Calculated properties

tetragonal MnGaGe [P4/nmm, no. 129] | r2SCAN meta-GGA | unit cell volume (6 atoms): 97.08 Å³
theta-Al2O3 | MACE-MPA-0 (machine-learned potential) | cell volume V (20 atoms): 193.1 Å³ | volume per atom: 9.657 Å³